Zr4TiN5(110) surface [I4/m, no. 87], 10.0 Å slab by HSE03 -> N(E) within ~0.2 eV of EF 0.333 states/eV per atom
Rh3Sn4(11-20) surface [R-3m, no. 166], 10.2 Å slab by vdW-DF-cx -> N(E) within ~0.2 eV of EF 0.576 states/eV per atom
ZrZn5 [Cmmm, no. 65] by HSE06 hybrid DFT -> N(E) within ~0.2 eV of EF 0.311 states/eV per atom, VRH shear modulus G 52.46 GPa, VRH Young's modulus 131.8 GPa, νH 0.256, polycrystalline longitudinal sound velocity 4.729 km/s, transverse sound velocity vt of the polycrystalline aggregate 2.707 km/s
GdYSb2 [R-3m, no. 166], constrained to the GdYAs2 lattice by r2SCAN meta-GGA -> N(E) within ~0.2 eV of EF 0.138 states/eV per atom, spin polarization near the Fermi level 4.88 %, largest local spin magnetic moment μ_spin 6.804 μB